Compound  Space group  Method  Result
CNTi3V  Imm2, no. 44  LDA  unit-cell volume (12 atoms) 143.5 Å³
molybdenum (Mo)  -  MS2  unit-cell volume (2 atoms) 30.98 Å³
Ba2Os3O8  C2/m  GGA-PBEsol  unit-cell volume 387.3 Å³; number of formula units Z 2
Cd4Mg4SSe4Te3  P1, no. 1  r²SCAN  unit-cell volume 380.3 Å³; number of atoms in the cell 16; volume per atom 23.77 Å³